First-principles data

CoTa (Pm-3m, No. 221) by PBEsol+DMFT (remark: not the ground state) => Sommerfeld coefficient 15.604 mJ/(mol K²)